Task: estimate the DFT-r2SCAN result for the (10-10) face of Ta5Al3C (P63/mcm, no. 193) (terminated by Al over Ta).
Answer: surface relaxation Δz of the outer Al atoms (relative to the slab center, outward positive) 0.08 Å

Task: estimate the DFT-r2SCAN result for the (0 1 0) face of Ag2GeS3 (Cc, no. 9) (terminated by Ag over S).
Answer: surface relaxation Δz of the outer Ag atoms (relative to the slab center, outward positive) -0.70 Å

Q: What does r2SCAN+rVV10 give for the (1 1 0) face of Ge5AsTe4 (I4/mmm, no. 139) (terminated by Ge5AsTe4 over Ge5AsTe4)?
A: The surface relaxation Δz of the outer Te atoms (relative to the slab center, outward positive) is 0.06 Å and the surface relaxation Δz of the outer As atoms (relative to the slab center, outward positive) is -0.29 Å.

Q: What does DFT-r2SCAN give for the (1 1 0) face of Y2Ni2Au (Cmmm, no. 65) (terminated by Y over Ni)?
A: The surface relaxation Δz of the outer Y atoms (relative to the slab center, outward positive) is -0.21 Å.

Q: What does r2SCAN+U give for the (0 0 1) face of Ba2MnO3 (C2/c, no. 15) (terminated by O over Ba)?
A: The surface relaxation Δz of the outer O atoms (relative to the slab center, outward positive) is -0.20 Å.

Task: estimate the DFT-r2SCAN result for the (2 0 1) face of La2Pd2In (P4/mbm, no. 127) (terminated by Pd over La).
Answer: surface relaxation Δz of the outer Pd atoms (relative to the slab center, outward positive) -0.31 Å

Task: estimate the DFT-r2SCAN result for the (0 0 1) face of Y2Fe2B2C (C2/m, no. 12) (terminated by Y over B).
Answer: surface relaxation Δz of the outer Y atoms (relative to the slab center, outward positive) -0.08 Å

Task: estimate the DFT-r2SCAN result for the (0 1 0) face of La(SO4)Cl (P21/c, no. 14) (terminated by O (out of SO2) over Cl, SO (out of SO2), O, O, La, La, O, O and SO2).
Answer: surface relaxation Δz of the outer O atoms (relative to the slab center, outward positive) -0.04 Å